Computed values

* Ba₂(NO₃)(OH)₃ (#189): r2SCAN meta-GGA largest electro-optic tensor element r_ij 0.43 pm/V, maximum electro-optic figure of merit n³r 2.03 pm/V, highest n³r normalized by the relative permittivity in the field direction 0.26 pm/V
* Y₂Rh₁₂Si₇ (#147), Y 3d level, reference: yttrium, in space group 194: r2SCAN meta-GGA core-level binding energy referenced to the Fermi level 156.08 eV, BE shift 0.28 eV, initial-state contribution to the binding energy shift -0.25 eV, screening correction to the initial-state core-level shift 0.53 eV
* (010) perovskite cadmium hafnate surface: r2SCAN meta-GGA surface energy per unit area 1.33 J/m^2
* Ba2OI2 (Ibam), holes: HSE06 + spin-orbit coupling Seebeck coefficient at 600 K and a carrier concentration of 1e+18 cm⁻³ 641 μV K⁻¹, Seebeck coefficient at 600 K and a carrier concentration of 1e+19 cm⁻³ 444 μV K⁻¹, Seebeck coefficient at 600 K and a carrier concentration of 1e+20 cm⁻³ 259 μV K⁻¹, Seebeck coefficient at 600 K and a carrier concentration of 1e+21 cm⁻³ 118 μV K⁻¹
* Ni2GaGe2 (P3m1): r2SCAN meta-GGA volume per atom 14.0 A^3/atom
* Sr₂ZnMoO₆ (#87), Zn antisite on the Sr site (ZnSr): HSE06 hybrid DFT (3+/2+) triple donor level above the valence band 0.95 eV, (3+/2+) triple donor level below the conduction band 2.69 eV, (2+/0) transition level above the valence band 1.25 eV, (2+/0) transition level below the conduction band 2.40 eV
* Ta(110) on SiO2(001) (α-cristobalite structure): r²SCAN+rVV10 film–substrate separation 1.27 angstrom
* CuGeAsTe (R3m): HSE12s calculated band-gap energy 0.00 eV
* Sr₃TaAs₃O (#62): r²SCAN and r²SCAN+rVV10 ε(0) 11.8
* YMo₂SbO₉ (#15): r2SCAN meta-GGA volume per atom 15.6 A^3/atom
* La₃Ge₂ (#148), elements: metals: r2SCAN meta-GGA energy cost of the most favourable interchange of two atoms of different species 3.47 eV
* Na₂AgP (#63): PET-OMAD-S+D3(BJ) (machine-learned potential) lowest Γ-point phonon frequency excluding acoustic modes (imaginary reported as negative) 70.12 cm^-1, lattice thermal conductivity at 300 K, averaged over x, y and z 2.291 W/m-K, orientation-averaged phonon thermal conductivity at 300 K for isotopically pure material 2.296 W/m-K
* Ba₆SrMg₅ (#71): r2SCAN meta-GGA ρ × λ (worst axis) 53.5 ×10⁻¹⁶ Ω m²
* Sc₂Al (#194): SCAN volume per atom 21.2 A^3/atom
* Pt₃In₂ (#194), Sn-on-In substitution (SnIn) (site 1 of 3), 1 in 16: HSE06 hybrid DFT density of states within about 0.4 eV of the Fermi energy 0.170 states/eV per atom
* TiFeAs (#62), double counting: fixed, bands: r2scan, kelvin: 600: r²SCAN+DMFT at 600 K with a fixed double counting magnetic-ion contribution to the states at the poorer edge of the DMFT gap (0 if there is no gap or a wide band sets it) 0.00 %